First-principles data

Formula & Symmetry & Functional & Result \\
\hline
rhombohedral Ca15Sn16RuO48 & R3 & B3LYP & cell volume (hexagonal axes) 3259 Å³; number of formula units Z 3 \\
cubic LaHg3 & Pm-3m & PBEsol+D3(BJ) & cell volume (4 atoms) 97.67 Å³; volume per atom 24.42 Å³ \\
tetragonal Zr2SiGeO8 & I-4m2 & BLYP & cell volume (24 atoms) 289.6 Å³ \\
trigonal Hf3C2N & P-3m1 & MACE-MPA-0 (machine-learned potential) & cell volume (Z = 1) 73.30 Å³; volume per atom 12.22 Å³ \\
Heusler Ni2TiGa & Fm-3m & r²SCAN & cell volume 198.4 Å³; number of atoms in the cell 16 \\
rhombohedral PbMgSe2 & R-3m & SevenNet-0 (machine-learned potential) & cell volume (hexagonal axes) 303.9 Å³; number of formula units Z 3 \\
orthorhombic ScGa2AlN4 & Amm2 & MACE-MPA-0 (machine-learned potential) & cell volume (16 atoms) 193.8 Å³ \\
BiCrO4Cl & C2/m & r²SCAN & cell volume 480.8 Å³; number of formula units Z 4 \\
Pb2ZrNbO6 & Pmm2 & SevenNet-0 (machine-learned potential) & cell volume (Z = 1) 145.9 Å³; volume per atom 14.59 Å³ \\
monoclinic La3YSc4S12 & Pm & r²SCAN & cell volume 449.9 Å³; number of formula units Z 1 \\
Ga4Al2SbP2N3 & Pm & PBEsol & cell volume 196.6 Å³; number of atoms in the cell 12; volume per atom 16.38 Å³ \\
(CO2)(TeF6) & P2/m & r2SCAN+rVV10 & cell volume 138.5 Å³; number of atoms in the cell 10; volume per atom 13.85 Å³ \\